Task: estimate the GGA-PBEsol result for KLi2VO4 (I-42m).
Answer: volume of the unit cell (16 atoms) 196.5 Å³

Task: estimate the PET-MAD-S 1.6 (machine-learned potential) result for BaSr3Te4 (Cmmm).
Answer: unit cell volume 623.9 Å³ and number of formula units Z 2

Task: estimate the GGA-PBEsol result for Ta4C2As (P6_3/mmc).
Answer: volume of the unit cell (Z = 2) 192.5 Å³ and volume per atom 13.75 Å³

Q: What does r2SCAN+rVV10 give for In5As3S3 (Pmm2)?
A: The unit-cell volume is 308.3 Å³ and the number of atoms in the cell is 11.

Q: What does MACE-MPA-0 (machine-learned potential) give for LaFe3Sn2 (P6/mmm)?
A: The cell volume is 115.1 Å³ and the number of formula units Z is 1.

Q: What does DFT-LDA give for In4SbP3 (P-43m)?
A: The volume of the conventional unit cell is 216.5 Å³, the number of atoms in the cell is 8 and the volume per atom is 27.07 Å³.

Q: What does GGA-PBEsol give for Hf2Ru2AsP (P-6)?
A: The unit cell volume is 274.2 Å³ and the number of atoms in the cell is 18.

Task: estimate the PET-OMat-S (machine-learned potential) result for Cu2In (Amm2).
Answer: cell volume 187.5 Å³ and number of formula units Z 4

Task: estimate the GGA-PBEsol result for BaSrCa4P4 (C2/m).
Answer: unit-cell volume 575.0 Å³, number of formula units Z 2 and volume per atom 28.75 Å³

Q: What does r2SCAN meta-GGA give for zinc carbodiimide (ZnCN2) (R-3m)?
A: The volume of the unit cell (hexagonal axes, 12 atoms) is 127.2 Å³.

Q: What does GGA-PBEsol give for Li2PdIn (F-43m)?
A: The unit cell volume is 251.2 Å³, the number of atoms in the cell is 16 and the volume per atom is 15.70 Å³.

Q: What does HSE06 hybrid DFT give for Cd2SeTe (P-4m2)?
A: The conventional cell volume is 128.3 Å³ and the number of atoms in the cell is 4.

Q: What does r2SCAN meta-GGA give for Y4V3GaO12 (P-1)?
A: The unit cell volume is 223.0 Å³ and the number of formula units Z is 1.

Task: estimate the r2SCAN meta-GGA result for Sr3CaSi4O12 (C2).
Answer: conventional cell volume 537.2 Å³ and number of formula units Z 2

Task: estimate the GGA-PBEsol result for NbCo3 (Pmmn).
Answer: conventional cell volume 93.67 Å³ and number of formula units Z 2

Task: estimate the r2SCAN meta-GGA result for MoP2 (Cmc21).
Answer: volume of the unit cell 177.1 Å³ and number of atoms in the cell 12

Task: estimate the rev-vdW-DF2 result for lithium iron(II) phosphate (LiFePO4) (Pnma).
Answer: unit cell volume 289.8 Å³ and number of formula units Z 4

Q: What does r2SCAN+SOC give for Cd3HgO4 (Pm-3m)?
A: The conventional cell volume is 106.9 Å³, the number of formula units Z is 1 and the volume per atom is 13.36 Å³.

Task: estimate the DFT-LDA result for PbBi2TiO6 (R3).
Answer: unit-cell volume (hexagonal axes, Z = 3) 429.9 Å³

Task: estimate the MACE-MPA-0 (machine-learned potential) result for KMgCdInSe2S2 (C2).
Answer: conventional cell volume (16 atoms) 469.1 Å³ and volume per atom 29.32 Å³

Task: estimate the HSE06+D3 result for InAlSSe (Pm).
Answer: unit cell volume 208.5 Å³ and number of formula units Z 2

Q: What does r2SCAN+rVV10 give for C12H12HgN6O8 (P-1)?
A: The unit cell volume (78 atoms) is 769.1 Å³.

Task: estimate the r2SCAN meta-GGA result for CsTa3Si6N12 (P-62m).
Answer: cell volume (Z = 1) 288.0 Å³ and volume per atom 13.09 Å³

Q: What does optB88-vdW give for hexagonal barium dibromide?
A: The unit cell volume (9 atoms) is 312.8 Å³.

Task: estimate the GGA-PBEsol result for Sr2Cu2O5 (P2/m).
Answer: unit cell volume (18 atoms) 218.2 Å³

Q: What does r2SCAN meta-GGA give for Hf2Pt2GaSb (I-42d)?
A: The volume of the conventional unit cell is 489.6 Å³ and the number of formula units Z is 4.

Q: What does GGA-PBEsol give for NiP (Pbca)?
A: The unit-cell volume is 196.1 Å³ and the number of formula units Z is 8.

Q: What does r2SCAN meta-GGA give for Na3PSe4 (Pmn21)?
A: The conventional cell volume is 479.3 Å³, the number of formula units Z is 2 and the volume per atom is 29.96 Å³.

Q: What does GGA-PBE give for YPtB (P2_13)?
A: The unit cell volume (Z = 4) is 200.6 Å³.

Q: What does r2SCAN meta-GGA give for RbLi2InBr5Cl (P1)?
A: The unit cell volume is 321.5 Å³ and the number of atoms in the cell is 10.

Q: What does MACE-MPA-0 (machine-learned potential) give for Co3NiSi8 (Pmmm)?
A: The cell volume (12 atoms) is 156.6 Å³.

Q: What does LAK give for cubic cadmium(II) telluride?
A: The unit cell volume (Z = 4) is 299.8 Å³.